DFT results

Compound & Symmetry & Case & experiment & Method & Result \\
\hline
hexagonal Cu1 Mg3 Pt3 Zn2 & P-62m & - & - & r²SCAN & calculated band gap including spin-orbit coupling 0.00 eV \\
orthorhombic Hf3 N1 Ru1 & Cmcm & - & - & r²SCAN & calculated band gap including spin-orbit coupling 0.00 eV \\
cubic O6 Ra2 Re1 Sc1 & Fm-3m & - & - & r²SCAN & calculated band gap including spin-orbit coupling 0.00 eV \\
Sr0.125Ba0.875Cu2O2 & I4_1/amd & random solid solution & - & HSE & calculated band gap including spin-orbit coupling 2.61 eV; calculated band-gap bowing 0.14 eV \\
rhombohedral Fe9 Hf2 Y1 & R-3m & - & - & r²SCAN & calculated band gap including spin-orbit coupling 0.00 eV \\
Mn2AuGa & P4/mmm & - & - & r²SCAN & calculated band gap including spin-orbit coupling 0.00 eV \\
Lu1.792Y0.208O3 & Ia-3 & random solid solution & - & HSE & calculated band gap including spin-orbit coupling 5.18 eV; calculated band-gap bowing 0.15 eV; optical bowing coefficient including spin–orbit interaction 0.33 eV \\
Ba3LaSb2O9 & P-3m1 & - & - & r²SCAN & calculated band gap including spin-orbit coupling 0.00 eV \\
monoclinic Hg1 In4 Se1 Te2 & P2/m & - & - & r²SCAN+rVV10 & calculated band gap including spin-orbit coupling 0.00 eV \\
NiRhIr2 & Pmm2 & - & - & r²SCAN & calculated band gap including spin-orbit coupling 0.00 eV \\
Cr3Si-type Ti3Hg & - & - & - & r²SCAN & calculated band gap including spin-orbit coupling 0.00 eV \\
Cu3Au-type Pd3Sn & - & - & - & r²SCAN & calculated band gap including spin-orbit coupling 0.00 eV \\
monoclinic Bi3 Sb1 Sc4 & P2/c & - & - & HSE & calculated band gap including spin-orbit coupling 0.00 eV \\
orthorhombic Mg8 Ni1 Pt2 & Immm & - & - & r²SCAN & calculated band gap including spin-orbit coupling 0.00 eV \\
PbAcO & P4/nmm & - & - & HSE & calculated band gap including spin-orbit coupling 0.00 eV \\
B19 NbPt & - & - & NbPt (phase not stated): band gap = 0 eV (a metal, no gap) & r²SCAN & calculated band gap including spin-orbit coupling 0.00 eV \\